Calculated properties

According to HSE06, SrWN3 (space group P1) has a calculated least direct gap of 2.22 eV, a calculated band gap with spin-orbit coupling of 1.93 eV and a calculated least direct gap with spin-orbit coupling of 2.23 eV.

At the PBEsol level, a lead-for-manganese substitution (Pb_Mn) in L21 MnCo2Al (with 25% lead) shows a density of states within about 0.4 eV of the Fermi level of 0.625 states/eV per atom, a spin polarisation near the Fermi level of 55.19 %, a net spin moment of the cell of 13.04 μB and a largest spin moment on one atom of 2.680 μB.

At the r2SCAN+rVV10 with HSE06 band edges level, the orthorhombic Pd3B (001)/cubic La2Hf2O7 (110) interface (remark: this method failed a lab check: a barrier's change between two metals on one substrate) shows an electron barrier of 2.50 eV and a hole barrier of 3.40 eV.

At the r2SCAN+rVV10 level, ordered WTe0.5Se1.5 (space group Pm) shows a field gradient Vzz (Te) of 42.7 ×10²¹ V/m² and a field gradient's asymmetry (Te) of 0.69.